DFT results

[DFT-r2SCAN] Mn₂Zr₃Mg (P4/mmm): states at the Fermi level per eV per atom of its element (Zr 4d) = 0.88, states at the Fermi level per eV per atom of its element (Mn 3d) = 0.36
[DFT-r2SCAN] Zn₃CoY₂ (Cm): states at the Fermi level per eV per atom of its element (Y 4d) = 0.87, states at the Fermi level per eV per atom of its element (Co 3d) = 0.59, states at the Fermi level per eV per atom of its element (Zn 3d) = 0.011
[DFT-r2SCAN] Pd₂Nb₅Ta₂ (P1̄): states at the Fermi level per eV per atom of its element (Ta 5d) = 0.82, states at the Fermi level per eV per atom of its element (Nb 4d) = 0.93, states at the Fermi level per eV per atom of its element (Pd 4d) = 0.37
[DFT-r2SCAN] IrRh₂Co (Pmmm): states at the Fermi level per eV per atom of its element (Co 3d) = 1.34, states at the Fermi level per eV per atom of its element (Rh 4d) = 0.94, states at the Fermi level per eV per atom of its element (Ir 5d) = 1.13
[DFT-r2SCAN] GaNi₂Y₂ (Immm): states at the Fermi level per eV per atom of its element (Y 4d) = 0.51, states at the Fermi level per eV per atom of its element (Ni 3d) = 0.46, states at the Fermi level per eV per atom of its element (Ga 4s) = 0.023, states at the Fermi level per eV per atom of its element (Ga 4p) = 0.65
[DFT-r2SCAN] Zn₁₆CoSc₂ (R3m): states at the Fermi level per eV per atom of its element (Sc 3d) = 1.05, states at the Fermi level per eV per atom of its element (Co 3d) = 0.71, states at the Fermi level per eV per atom of its element (Zn 3d) = 0.008
[DFT-r2SCAN] Pt9Sn2Ge (P4/mmm): states at the Fermi level per eV per atom of its element (Pt 5d) = 0.39, states at the Fermi level per eV per atom of its element (Sn 5s) = 0.001, states at the Fermi level per eV per atom of its element (Sn 5p) = 0.070, states at the Fermi level per eV per atom of its element (Ge 4s) = 0.001, states at the Fermi level per eV per atom of its element (Ge 4p) = 0.085
[r²SCAN+rVV10] BiScS2 (P2/c): states at the Fermi level per eV per atom of its element (Bi 6s) = 0.027, states at the Fermi level per eV per atom of its element (Bi 6p) = 0.40, states at the Fermi level per eV per atom of its element (Sc 3d) = 0.025, states at the Fermi level per eV per atom of its element (S 3p) = 0.018